First-principles data

| formula | space group | system | theory | theoretical band gap [eV] |
|---|---|---|---|---|
| GaAl$_2$P$_3$ | I-4m2 | - | GLLB-SC | 2.7 |
| ScCuBe$_4$ | F-43m | - | r²SCAN | 0.0 |
| RbCoO$_2$ | I-42d | - | r2SCAN+U | 1.3 |
| Ru$_2$CuAl$_6$ | C2/m | (100) face, 16.7 Å film | WC | 0.0 |